Computed values

compound & space group & case & theory & remark & result & measured \\
\hline
beta-sodium metaaluminate & - & - & DFT-r2SCAN & - & crystal density 2.77 g cm⁻³; formation energy ΔE$_{cp}$ relative to the most competing phases -107 meV/atom; cohesive energy of the solid 5.40 eV/atom & density = 2.693 g/cm³ (β) \\
Nb-Pd-Au compound NbPd$_{2}$Au$_{6}$ & C2/m, #12 & - & DFT-r2SCAN & - & Nb 4d PDOS at E$_{F}$ (states/eV/Nb atom) 2.20; Pd 4d PDOS at E$_{F}$ (states/eV/Pd atom) 0.45; Au 5d PDOS at E$_{F}$ (states/eV/Au atom) 0.15 & - \\
potassium zirconium telluride K$_{2}$ZrTe$_{3}$ & P2$_{1}$/c, #14 & - & r²SCAN+rVV10 & - & electron occupation of the 3p subshell per potassium atom 6.0; occupied K 3p band centre relative to the VBM -13.95 eV; electron occupation of the 4d subshell per zirconium atom 2.8; electron occupation of the 5s subshell per tellurium atom 1.8; occupied Te 5s band centre relative to the VBM -10.16 eV; electron occupation of the 5p subshell per tellurium atom 4.8 & - \\
KNd(SO$_{4}$)$_{2}$·H$_{2}$O & P2$_{1}$/c, #14 & K vacancy & r²SCAN with HSE06 band edges & further charges may be stable & ZPL (e⁻ capture at q = 0) 5.80 eV; Franck-Condon shift d$_{FC}$ for capture of an electron by a center of charge 0 1.97 eV; mean phonon energy of the q → q − 1 electron-capture transition with q = 0 74 meV; classical barrier for nonradiative electron capture in the 0 charge state 1.86 eV; emission maximum assuming radiative electron capture by a center of charge 0 3.83 eV; emission linewidth at 300 K for electron capture by the 0 charge state 0.95 eV & - \\
Sm2MoMn3Si4 & P-4m2 & - & DFT-r2SCAN & - & heat of formation -0.61 eV/atom & - \\
hafnium indium carbide Hf$_{3}$In$_{2}$C$_{2}$ & R-3m, #166 & (0001) facet & DFT-r2SCAN & - & work function Φ 4.14 eV & - \\
Ti2.5Sc2.5Ge3 & P63/mcm & random alloy & DFT-r2SCAN & - & alloy formation energy relative to the end members 60.4 meV/atom; alloy interaction parameter 0.387 eV per shared site; crystal density 5.20 g cm⁻³; unit-cell volume increase over the Vegard value -0.3 % & - \\
ordered Mg$_{0.5}$Cd$_{0.5}$Te (001) & Amm2, #38 & terminated by a half layer of Mg over 2 Te, from the bulk band edges & DFT-HSE06 & - & conduction band minimum below the vacuum level 2.72 eV & - \\